First-principles data

Q: What does r2SCAN give for monoclinic ordered Cd0.25Hg0.5Zn0.25S [Cm] (uniaxial strain ε = -1% along [100])?
A: The lowest optical phonon frequency at Γ (imaginary shown as negative) is 19.49 cm-1.